According to DFT (PBE), the calcium rhodium arsenide CaRhAs (space group #198) has a total magnetic moment per atom of 0.00 Bohr magnetons per atom.
At the r²SCAN+rVV10 level, HgCdSiTe4 (space group P-421m) shows a total magnetic moment per atom of 0.00 Bohr magnetons per atom.